* BaSrZnSe3 (Pnma): r²SCAN+rVV10 volume of the conventional unit cell 669.6 Å³, number of atoms in the cell 24, volume per atom 27.90 Å³